[r2SCAN+U] Mg7Fe3O10 [C2/m]: ρ_calc = 4.18 g cm⁻³, energy relative to competing phases = 40 meV atom⁻¹, D(EF) = 0.11 per eV per atom
[r2SCAN+rVV10] Ca4In5N4 [I4/mmm]: ρ_calc = 5.42 g cm⁻³, atomisation energy per atom = 3.83 eV/atom, D(EF) = 0.158 per eV per atom
[r²SCAN] ZrIr4Be [P4/nmm]: ρ_calc = 17.21 g cm⁻³, energy relative to competing phases = 77 meV atom⁻¹, atomisation energy per atom = 6.98 eV/atom, D(EF) = 0.52 per eV per atom
[r²SCAN] tetragonal Be₃GaLiPd₅ [No. 123]: ρ_calc = 8.70 g cm⁻³, energy relative to competing phases = 3 meV atom⁻¹, atomisation energy per atom = 4.25 eV/atom, D(EF) = 0.24 per eV per atom
[PBEsol] NaPd2In [I4/mmm]: ρ_calc = 8.70 g cm⁻³, D(EF) = 0.25 per eV per atom
[r²SCAN] hexagonal PPtY [No. 187]: ρ_calc = 9.16 g cm⁻³, energy relative to competing phases = -71 meV atom⁻¹, D(EF) = 0.36 per eV per atom
[r2SCAN+U] monoclinic F₆O₂RuV [No. 4]: ρ_calc = 3.86 g cm⁻³
[r²SCAN] B2 GaIr: ρ_calc = 15.66 g cm⁻³, energy relative to competing phases = 10 meV atom⁻¹, D(EF) = 0.27 per eV per atom
[PBE] hexagonal B₂CaNi₃ [No. 180]: ρ_calc = 6.00 g cm⁻³, energy relative to competing phases = 8 meV atom⁻¹, atomisation energy per atom = 5.13 eV/atom, D(EF) = 0.34 per eV per atom
[PBE] orthorhombic C₄FeSc₃ [No. 71]: ρ_calc = 4.45 g cm⁻³, energy relative to competing phases = -80 meV atom⁻¹, atomisation energy per atom = 6.54 eV/atom, D(EF) = 0.31 per eV per atom
[r2SCAN+rVV10] tetragonal Ag₂BaS₄Si [No. 121]: ρ_calc = 4.67 g cm⁻³, energy relative to competing phases = -25 meV atom⁻¹, atomisation energy per atom = 4.28 eV/atom
[r²SCAN] tetragonal As₂Pd₂Y [No. 139]: ρ_calc = 8.12 g cm⁻³, energy relative to competing phases = 103 meV atom⁻¹, atomisation energy per atom = 4.46 eV/atom, D(EF) = 0.26 per eV per atom